DFT results

According to r2SCAN, Na2ZrSe3 (space group C2/m) has a mean polar LO phonon energy of 29 meV.

According to r2SCAN, La2YScS6 (space group P21/c) has a mean polar LO phonon energy of 37 meV.

According to r2SCAN, Ba2Ta6O15(TeO3)2 (space group C2/m) has a mean polar LO phonon energy of 71 meV.

According to r2SCAN+rVV10 and r2SCAN, Ba2MgP2 (space group Ibam) has a mean polar LO phonon energy of 29 meV.

At the r2SCAN+rVV10 and r2SCAN level, Ba2SiP2 (space group P21/c) shows a mean polar LO phonon energy of 25 meV.

At the r2SCAN+rVV10 and r2SCAN level, scandium thiophosphate (ScPS4) (space group P-1) shows a mean polar LO phonon energy of 41 meV.

At the r2SCAN level, Sr3Sc2O5Se (space group P4/mmm) shows a mean polar LO phonon energy of 37 meV.

At the r2SCAN+rVV10 and r2SCAN level, PbVO3Cl (space group Pnma) shows a mean polar LO phonon energy of 39 meV.

At the r2SCAN level, LaBS3 (space group Pna21) shows a mean polar LO phonon energy of 30 meV.

At the r2SCAN level, cubic lanthanum aluminate (space group Pm-3m) shows a mean polar LO phonon energy of 68 meV.

According to r2SCAN+U, LaCo3O6 (space group C2/m) has a mean polar LO phonon energy of 46 meV.

At the r2SCAN+rVV10 and r2SCAN level, cesium silver antimony chloride double perovskite (space group Fm-3m) shows a mean polar LO phonon energy of 25 meV.

According to r2SCAN, Ba2PdH4 (space group Pnma) has a mean polar LO phonon energy of 41 meV.

At the r2SCAN+rVV10 and r2SCAN level, ordered Mg0.5Zn0.5Te (space group R3m) shows a mean polar LO phonon energy of 29 meV.

According to r2SCAN, KNaNbOF5 (space group Pna21) has a mean polar LO phonon energy of 44 meV.

At the r2SCAN level, gallium phosphide (GaP) shows a mean polar LO phonon energy of 49 meV.

According to r2SCAN+rVV10 and r2SCAN, Sr2ZnSbP (space group Cmc21) has a mean polar LO phonon energy of 24 meV.

According to r2SCAN, CaBiO2Cl (space group P21/m) has a mean polar LO phonon energy of 43 meV.